First-principles data

Formula, Space group, Theory, "κph at room temperature along the most thermally conductive direction, from the BTE at the HSE06 level [W/m-K]"
CuMg2InS4, I-42m, hybrid DFT (HSE06), 8.10